Simulation summary

Crystal & Space group & System & Functional & Remark & Result & experiment \\
\hline
AgLuPb & P6̄2m, no. 189 & - & r2SCAN & - & net spin moment 0.00 μB per atom & - \\
YNiP & P63/mmc & Co substituting for Ni, 1 in 12 & r2SCAN & - & length of lattice vector a 3.867 angstrom; unit-cell parameter c 15.61 angstrom; mean distance between the dopant and its 3 nearest neighbours 2.219 angstrom; per-atom volume change ΔV/V_0 -0.040 % & - \\
skutterudite As₁₂PrRu₄ & - & - & r2SCAN & - & per-atom electron population of the occupied Pr(5d) states 2.1; occupied Pr 5d band center relative to the Fermi level -3.32 eV; per-atom electron population of the occupied Ru(4d) states 7.4; occupied Ru 4d band center relative to the Fermi level -2.09 eV; per-atom electron population of the occupied As(4s) states 1.6; occupied As 4s band center relative to the Fermi level -10.79 eV & - \\
Ni₃PtS₆Tl₂ & P3̄m1, no. 164 & - & r2SCAN & - & principal EFG component V_zz at the S site -5.58 ×10²¹ V/m²; EFG asymmetry parameter η at the S site 0.56; magnitude of C_Q(S) 9.36 MHz; max. NQR freq. (S) 4.92 MHz & - \\
Ag₄PdSc₅ & P4/mmm, no. 123 & - & r2SCAN & metallic, and in good metals electrons carry most of the heat & bulk/shear modulus ratio 2.71; P-wave velocity V_P 4.66 km/s; shear sound velocity 2.32 km/s; average speed of sound 2.60 km/s; Debye temperature 288 K; κ_L,min 0.71 W m⁻¹ K⁻¹ & - \\
tetragonal spinel MgO₄Ti₂ & - & - & r2SCAN & - & ρ_calc 4.01 g/cc; energy relative to competing phases 16 meV atom⁻¹; atomisation energy per atom 6.30 eV atom⁻¹ & MgO4Ti2 (spinel, Fd-3m): density = 4.05 g/cm³ (pycnometry) \\
Na3MgIn3Cl8 & R-3m & - & r²SCAN+rVV10 & - & E_above_hull 52 meV atom⁻¹; atomisation energy per atom 3.23 eV atom⁻¹; ρ_calc 2.98 g/cc & - \\
Co5Al & P-62m & - & PBEsol+DMFT & - & maximum PM-phase persistent d-shell moment 0.604 Bohr magnetons; max. instantaneous d moment 1.534 Bohr magnetons; mass enhancement factor 1.948 & - \\
NiPtHfO6 & P42nm & - & r²SCAN+U & - & energy separation to the next valence band of the same spin 0.03 eV & - \\
Cr₄PdRu & F4̄3m, no. 216 & - & r2SCAN & - & ε_1 at 633 nm 7.1; imaginary part of the dielectric function at 633 nm 47 & - \\
Ba₂Cu₃Ge₄Pd & P4̄m2, no. 115 & - & r2SCAN & - & modulus of rigidity (G) 31.9 GPa; modulus of elasticity in tension 81.6 GPa; Poisson's ratio σ 0.28; ρ_calc 7.01 g/cc; bulk modulus under hydrostatic loading 61.1 GPa & - \\
AuCs₃Te₂ & R3̄c, no. 167 & - & r²SCAN+rVV10 & - & √⟨u²⟩ per Cartesian component for Cs at 0 K 0.059 angstrom; √⟨u²⟩ per Cartesian component for Au at 0 K 0.048 angstrom; √⟨u²⟩ per Cartesian component for Te at 0 K 0.053 angstrom & - \\
molybdenum dibromide dioxide & Cc, no. 9 & mobile holes (h⁺) & r²SCAN with spin–orbit coupling & The undoped crystal's own electrons and holes change the coefficient by 10 μV/K or more up to 10¹⁸ per cm³ at 900 K, and the second set's often at heavier doping and lower temperature too. Those values hang on the gap, and on giving electrons and holes the same relaxation time. r2SCAN usually makes a gap too narrow. HSE06 gives these bands a gap of 1.98 eV & Seebeck coefficient at 900 K and a carrier concentration of 1e+18 cm⁻³ 752 uV/K; Seebeck coefficient at 900 K and a carrier concentration of 1e+19 cm⁻³ 566 uV/K; Seebeck coefficient at 900 K and a carrier concentration of 1e+20 cm⁻³ 369 uV/K; Seebeck coefficient at 900 K and a carrier concentration of 1e+21 cm⁻³ 180 uV/K & - \\
B₂Nb₃ & P4/mbm, no. 127 & - & r2SCAN & - & elongation of the Wulff shape 1; Wulff shape flatness 1.039; Wulff area fraction of the main facet family 36 %; average surface energy of the equilibrium crystal shape 3.13 J/m^2; energy of formation for a particle 5 nanometres in size -0.404 eV atom⁻¹; degree of sphericity of the equilibrium crystal habit 0.96 & - \\
CuMn₂Zr₃ & P4/mmm, no. 123 & - & r2SCAN & - & average Zr Bader charge 0.98 e; average Mn Bader charge -0.84 e; average Cu Bader charge -1.25 e & - \\
AlPt₅Zr & P4/mmm, no. 123 & - & r2SCAN & - & L* (CIELAB colour) 82; a* value 2; b* coordinate in CIELAB colour space -3; chroma C* 3 & - \\